Computed values

[r2SCAN meta-GGA] CaLaPdGe2 (C2/m): interband ε2 at 3 eV = 10, interband ε2 at 5 eV = 7.7
[r2SCAN meta-GGA] Au4Ti (Immm): interband ε2 at 3 eV = 23, interband ε2 at 5 eV = 6.6
[r2SCAN meta-GGA] Pb3NiDy5 (P6_3/mcm): interband ε2 at 0.5 eV = 52, interband ε2 at 0.75 eV = 38, interband ε2 at 1 eV = 23, interband ε2 at 1.25 eV = 19, interband ε2 at 1.5 eV = 19, interband ε2 at 2 eV = 16
[r2SCAN meta-GGA] Ni2LaGe2 (P4/nmm): interband ε2 at 0.5 eV = 71, interband ε2 at 0.75 eV = 36, interband ε2 at 1 eV = 26, interband ε2 at 1.25 eV = 19, interband ε2 at 1.5 eV = 14, interband ε2 at 2 eV = 14
[r2SCAN meta-GGA] Rh2CdGa (P4/mmm): interband ε2 at 3 eV = 11, interband ε2 at 5 eV = 5.8
[r2SCAN meta-GGA] CaLaNiRh (Amm2): interband ε2 at 0.5 eV = 57, interband ε2 at 0.75 eV = 53, interband ε2 at 1 eV = 40, interband ε2 at 1.25 eV = 28, interband ε2 at 1.5 eV = 23, interband ε2 at 2 eV = 19
[r2SCAN meta-GGA] ordered Ba0.5Ca0.5Sn (Cmcm): interband ε2 at 0.5 eV = 13, interband ε2 at 0.75 eV = 8.0, interband ε2 at 1 eV = 6.3, interband ε2 at 1.25 eV = 6.5, interband ε2 at 1.5 eV = 12, interband ε2 at 2 eV = 19
[r2SCAN meta-GGA] ZnAuLaSr (F-43m): interband ε2 at 0.5 eV = 48, interband ε2 at 0.75 eV = 40, interband ε2 at 1 eV = 25, interband ε2 at 1.25 eV = 16, interband ε2 at 1.5 eV = 14, interband ε2 at 2 eV = 16
[r2SCAN meta-GGA] Ti2NbPd (P4/mmm): interband ε2 at 0.5 eV = 77, interband ε2 at 0.75 eV = 69, interband ε2 at 1 eV = 54, interband ε2 at 1.25 eV = 31, interband ε2 at 1.5 eV = 31, interband ε2 at 2 eV = 23
[r2SCAN meta-GGA] Sr2MgSn (Fm-3m): interband ε2 at 0.5 eV = 50, interband ε2 at 0.75 eV = 23, interband ε2 at 1 eV = 20, interband ε2 at 1.25 eV = 27, interband ε2 at 1.5 eV = 20, interband ε2 at 2 eV = 17
[r2SCAN meta-GGA] Sn4Au2Pd2Sr3 (Immm): interband ε2 at 3 eV = 6.5, interband ε2 at 5 eV = 5.6
[r2SCAN meta-GGA] SrCu2P2 (P4/nmm): interband ε2 at 3 eV = 11, interband ε2 at 5 eV = 8.7
[r2SCAN meta-GGA] Al4Au3Ba2Ge (P-4m2): interband ε2 at 3 eV = 11, interband ε2 at 5 eV = 5.5
[r2SCAN meta-GGA] SnNi4Sr2As3 (P-4m2): interband ε2 at 0.5 eV = 65, interband ε2 at 0.75 eV = 31, interband ε2 at 1 eV = 24, interband ε2 at 1.25 eV = 18, interband ε2 at 1.5 eV = 13, interband ε2 at 2 eV = 9.2
[r2SCAN meta-GGA] Al5PtPdCa (Imm2): interband ε2 at 0.5 eV = 45, interband ε2 at 0.75 eV = 39, interband ε2 at 1 eV = 36, interband ε2 at 1.25 eV = 36, interband ε2 at 1.5 eV = 24, interband ε2 at 2 eV = 18
[r2SCAN meta-GGA] SnAg2Ca (Pmmn): interband ε2 at 3 eV = 9.7, interband ε2 at 5 eV = 4.6
[r2SCAN meta-GGA] La4Pd12P (I4mm): interband ε2 at 3 eV = 16, interband ε2 at 5 eV = 10
[r2SCAN meta-GGA] Pd8Mg2As (P4/mmm): interband ε2 at 0.5 eV = 57, interband ε2 at 0.75 eV = 35, interband ε2 at 1 eV = 26, interband ε2 at 1.25 eV = 30, interband ε2 at 1.5 eV = 29, interband ε2 at 2 eV = 21
[r2SCAN meta-GGA] Hf2TiAu (P4/mmm): interband ε2 at 3 eV = 12, interband ε2 at 5 eV = 7.4
[r2SCAN meta-GGA] MnNi6Al (P4/mmm): interband ε2 at 0.5 eV = 37, interband ε2 at 0.75 eV = 43, interband ε2 at 1 eV = 35, interband ε2 at 1.25 eV = 29, interband ε2 at 1.5 eV = 22, interband ε2 at 2 eV = 29
[r2SCAN meta-GGA] Zn6PtRhSr2 (Fm-3m): interband ε2 at 0.5 eV = 4.4, interband ε2 at 0.75 eV = 3.3, interband ε2 at 1 eV = 5.7, interband ε2 at 1.25 eV = 7.1, interband ε2 at 1.5 eV = 8.5, interband ε2 at 2 eV = 8.8
[r2SCAN meta-GGA] Pt2BaGe2 (Cmcm): interband ε2 at 0.5 eV = 12, interband ε2 at 0.75 eV = 12, interband ε2 at 1 eV = 14, interband ε2 at 1.25 eV = 15, interband ε2 at 1.5 eV = 17, interband ε2 at 2 eV = 21
[r2SCAN meta-GGA] Ga3Zn2Ba3 (Cmcm): interband ε2 at 3 eV = 13, interband ε2 at 5 eV = 4.7
[r2SCAN meta-GGA] Nb3NiB7 (Cmcm): interband ε2 at 0.5 eV = 81, interband ε2 at 0.75 eV = 46, interband ε2 at 1 eV = 39, interband ε2 at 1.25 eV = 35, interband ε2 at 1.5 eV = 31, interband ε2 at 2 eV = 25